Ga4CO4 in Cmc21
functional: DFT (r2SCAN)
mean on site force constant (Ga): 322 N/m
mean on site force constant (C): 347 N/m
mean on site force constant (O): 254 N/m

Sr₂CoO₂Cl₂ in I4/mmm, tetragonal
functional: r²SCAN+U
mean on site force constant (Sr): 101 N/m
mean on site force constant (Co): 171 N/m
mean on site force constant (O): 141 N/m
mean on site force constant (Cl): 54 N/m

tetragonal Pt₂Si
functional: DFT (r2SCAN)
mean on site force constant (Pt): 207 N/m
mean on site force constant (Si): 180 N/m

CuCo₃Sn₂S₈ in Imm2, orthorhombic
functional: DFT (r2SCAN)
mean on site force constant (Cu): 65 N/m
mean on site force constant (Co): 168 N/m
mean on site force constant (Sn): 196 N/m
mean on site force constant (S): 157 N/m